DFT results

monoclinic GaAlO$_3$ (space group Cm, monoclinic), nitrogen substitutional on oxygen (N$_{\mathrm{O}}$) (site 1 of 9), 1 in 27 by DFT-HSE06 (remark: doubtful: it includes the strain energy of another functional's geometry) → substitution energy E$_{sub}$ 4.79 eV
tetragonal AgCuCdGeSe$_4$ (space group I-4, tetragonal), nickel substitutional on silver (Ni$_{\mathrm{Ag}}$), 1 in 4 by r²SCAN+rVV10 → substitution energy E$_{sub}$ 0.38 eV